* HgCrMoF₆ (P3̄1c, #163): r2SCAN+U mean Cr spin moment together with the spin it induces in its surroundings 3 Bohr magnetons, mean Mo spin moment together with the spin it induces in its surroundings 3 Bohr magnetons
* GdYAg₂Se₄ (Cmm2, #35): r2SCAN mean Gd spin moment together with the spin it induces in its surroundings 7 Bohr magnetons
* KNaTcBr₆ (P3̄1c, #163): r2SCAN+rVV10 mean Tc spin moment together with the spin it induces in its surroundings 3 Bohr magnetons
* NiV₂O₆ (C2/m, #12): r2SCAN+U mean Ni spin moment together with the spin it induces in its surroundings 2 Bohr magnetons
* TiNbGe (P4/nmm, #129): r2SCAN mean Ti spin moment together with the spin it induces in its surroundings 0.49 Bohr magnetons
* Rb₃LiCd₂F₉ (P3̄m1, #164): r2SCAN mean Cd spin moment together with the spin it induces in its surroundings 0.17 Bohr magnetons
* beta-TiFeH (Pmma, #51): r2SCAN mean Fe spin moment together with the spin it induces in its surroundings 0.99 Bohr magnetons
* Ba₂MgPtO₆ (Fm3̄m, #225): r2SCAN mean Pt spin moment together with the spin it induces in its surroundings 1.99 Bohr magnetons